DFT results

MACE-MPA-0 (machine-learned potential) run on monoclinic Y2O3 (C2/m) finished: unit cell volume = 423.7 Å³, number of formula units Z = 6
DFT-r2SCAN run on Zr4RuIr3 (I4/mmm) finished: conventional cell volume = 285.1 Å³, number of atoms in the cell = 16
MACE-MPA-0+D3(BJ) (machine-learned potential) run on SrAl2HfO6 (Imm2) finished: unit cell volume (20 atoms) = 207.5 Å³, volume per atom = 10.37 Å³
DFT-PBEsol run on ZrNi3B (Pm-3m) finished: conventional cell volume (Z = 1) = 58.94 Å³, volume per atom = 11.79 Å³
rev-vdW-DF2 run on LaAsOS2 (P21/c) finished: cell volume V = 434.8 Å³, number of formula units Z = 4
DFT-r2SCAN run on CaPdAu2 (R-3m) finished: unit cell volume (hexagonal axes, 36 atoms) = 717.5 Å³
r2SCAN+U+rVV10 run on CrTiF8 (P2_1) finished: cell volume (Z = 4) = 473.2 Å³
EAM (force field) run on Pd2PtNi3 (R-3m) finished: volume of the unit cell (hexagonal axes) = 460.3 Å³, number of atoms in the cell = 36
r2SCAN+U+rVV10 run on Cu6ZnO4 (I222) finished: volume of the unit cell (22 atoms) = 268.8 Å³
DFT-PBEsol run on PbGe7 (P3m1) finished: unit cell volume = 198.7 Å³, number of atoms in the cell = 8
vdW-DF2 run on tungsten disulphide (Pa-3) finished: unit cell volume (Z = 4) = 225.8 Å³
rev-vdW-DF2 run on Zr2Pt2TeS2Se5 (Pm) finished: cell volume = 272.5 Å³, number of formula units Z = 1
DFT-PBE run on LiScNiAl3 (Cmcm) finished: cell volume V = 398.6 Å³, number of formula units Z = 4
DFT (LDA) run on YBi2O4Cl (P4/mmm) finished: volume of the conventional unit cell (Z = 1) = 128.0 Å³
rev-vdW-DF2 run on lutetium oxyiodide (P4/nmm) finished: volume of the conventional unit cell (Z = 2) = 136.4 Å³, volume per atom = 22.73 Å³
DFT-PBEsol run on trimanganese silicide (Pm-3n) finished: cell volume (Z = 2) = 85.20 Å³
DFT-r2SCAN run on Pt2Cu5Ge (Pbam) finished: unit-cell volume (Z = 2) = 206.2 Å³, volume per atom = 12.89 Å³
DFT-r2SCAN run on K5H4F (R-3m) finished: conventional cell volume (hexagonal axes) = 649.0 Å³, number of atoms in the cell = 30
DFT-r2SCAN run on wurtzite cadmium(II) oxide (P6_3mc) finished: volume of the unit cell (Z = 2) = 64.99 Å³
DFT-PBEsol run on PbSiAs2 (I-42d) finished: cell volume V (Z = 4) = 387.0 Å³, volume per atom = 24.18 Å³
MACE-MPA-0 (machine-learned potential) run on TaW2Mo3 (Cmm2) finished: cell volume (Z = 2) = 194.7 Å³
r2SCAN+U run on SrY2NiO5 (Cmcm) finished: cell volume (36 atoms) = 488.9 Å³
r2SCAN+rVV10 run on 1T-VSe2 (P-3m1) finished: unit cell volume = 61.54 Å³, number of atoms in the cell = 3
MACE-MPA-0 (machine-learned potential) run on Ag3ClI2 (Imm2) finished: unit cell volume = 403.7 Å³, number of formula units Z = 2
DFT-r2SCAN run on La4Rh3 (I-43d) finished: volume of the unit cell (Z = 4) = 725.7 Å³
DFT-r2SCAN run on GaBH4 (R3m) finished: conventional cell volume (hexagonal axes, 18 atoms) = 192.2 Å³, volume per atom = 10.68 Å³
DFT-PBEsol run on WRu4 (I4/m) finished: conventional cell volume (Z = 2) = 138.5 Å³
DFT-PBEsol run on Na6PBi (R-3m) finished: unit-cell volume (hexagonal axes) = 580.3 Å³, number of atoms in the cell = 24
DFT-r2SCAN run on PtCdSi (Pnma) finished: unit cell volume (12 atoms) = 222.6 Å³, volume per atom = 18.55 Å³
r2SCAN+rVV10 run on In11HfSn4O24 (C2) finished: unit cell volume (80 atoms) = 1068 Å³
DFT-PBEsol run on Lu (P63/mmc) finished: cell volume V = 55.20 Å³, number of atoms in the cell = 2
DFT-r2SCAN run on Fe3Al3Ge4 (Im-3m) finished: unit-cell volume = 603.2 Å³, number of formula units Z = 4